DFT results

We ran PET-OMat-S+D3(BJ) (machine-learned potential) on a freestanding sheet of α-magnesium chloride (R3̄m, no. 166) (4 monolayers) and found that its energy of cleavage is 0.21 J/m2. When YAlCO (P63mc) is calculated with HSE06, the calculated E_gap is 2.20 eV. When electron carriers in La₂Zr₂O₅S₂ (I4/mmm, no. 139) is calculated with HSE06 + SOC, the thermopower at 600 K for a doping level of 1e+18 cm⁻³ is -535 uV/K, the thermopower at 600 K for a doping level of 1e+19 cm⁻³ is -337 uV/K, the thermopower at 600 K for a doping level of 1e+20 cm⁻³ is -142 uV/K and the thermopower at 600 K for a doping level of 1e+21 cm⁻³ is -56 uV/K. We ran r²SCAN+rVV10 on Na₃DyBi₂Se₆ (C2/m, no. 12) and found that its V/N is 25.9 Å3/atom. We ran MACE-MPA-0 (machine-learned potential) on ErNiO₂ (R3̄m, no. 166) (remark: not the ground state) and found that its V/N is 15.9 Å3/atom. We ran r2SCAN on the Mn₃Al₄(110) surface (Immm, no. 71) and found that its specific surface energy is 1.37 J/m2. We ran r2SCAN on the (111) surface of Ba2SmNbO6 (Fm-3m) (ending in half a plane of Sm over Ba, from the bulk band edges) (remark: 4f levels left out) and found that its E_vac − E_VBM is 3.19 eV. When La₆CP₂S₃ (C2/m, no. 12) is calculated with r²SCAN+rVV10, the average Bader volume of La is 22.2 Å³, the average Bader volume of C is 23.0 Å³, the average Bader volume of P is 30.7 Å³ and the average Bader volume of S is 29.4 Å³. We ran r²SCAN+rVV10 on YBiSe₃ (P2₁/m, no. 11) (at T = 300 K) and found that its a-axis lattice thermal conductivity of a single 100 nm grain is 0.77 W/(m·K), its phonon thermal conductivity in the b direction inside one 100 nm grain is 1.9 W/(m·K) and its intragranular κ_lat along the c axis (grain size 100 nm) is 0.72 W/(m·K). When a-As–Sb–Te–Se (25 at.% As, 5 at.% Sb, 28.7 at.% Te and 41.3 at.% Se) is calculated with a learned potential, the density is 4.864 g/cm^3, the number density of atoms is 31.145 atoms/nm³ and the average coordination is 2.364. When WMoRuPt (Pmmm, no. 47) is calculated with HSE12s+SOC, the density of states N(E) averaged over approximately E_F ± 0.2 eV is 0.442 states/eV per atom and the ⟨v_F⟩ is 7.013 10⁵ m/s. When the (100) surface of orthorhombic CsCaI3 (Pnma) (ending in 2 I over Cs, from the bulk band edges) is calculated with r²SCAN+rVV10, the surface electron affinity is 2.61 eV. When CsMgAgSe₂ (Cmme, no. 67) is calculated with SevenNet-0 (machine-learned potential), the G_VRH is 6.26 GPa, the E_VRH is 16.49 GPa, the isotropic Poisson ratio (VRH) is 0.318, the longitudinal sound speed in the polycrystalline material is 2.309 km s⁻¹, the isotropic aggregate V_S is 1.193 km s⁻¹ and the Debye temperature (elastic) is 125.3 K. When NaScW₂O₈ (P3̄m1, no. 164) (in the unit cell of NaAlW₂O₈) is calculated with DD-r²SCANH, the strong optical absorption onset E_onset at 10 μm⁻¹ is 7.403 eV, the reflectance at 589 nm is 8.591 %, the refractive index at a wavelength of 589 nm is 1.829, the k at 589 nm is 0.000, the refractive index at a wavelength of 193 nm is 2.178 and the k at 193 nm is 0.000. We ran r²SCAN+rVV10 on NaBaScCl₆ (P3̄1c, no. 163) and found that its V/N is 28.8 Å3/atom. When bilayer TiOBr is calculated with r²SCAN+rVV10 (remark: this method failed a lab check: normal stiffness), the normal stiffness K_n is 42.3 GPa/nm.